DFT results

CoInGaO4 (space group Imma), at 300 K
functional: r²SCAN+U
median free path (heat carriers): 180 nm
median speed (heat carriers): 3.4 km/s
median lifetime (heat carriers): 46 ps

hexagonal VFeP (space group P63/mmc)
functional: GGA-PBEsol
computed band gap: 0.0 eV